Mo2Co2Ni in I4/mmm, no. 139 | GGA-PBEsol | conventional cell volume 123.3 Å³ | number of formula units Z 2
CuCo7 in Cmm2, no. 35 | GGA-PBE | conventional cell volume (16 atoms) 175.7 Å³
Cd3Be3Se4Te2 in P3m1, no. 156 | HSE06 | conventional cell volume (12 atoms) 295.2 Å³
CaScCu2Ga2 in P-3m1, no. 164 | PET-OMAD-S (machine-learned potential) | conventional cell volume 108.3 Å³ | number of formula units Z 1 | volume per atom 18.06 Å³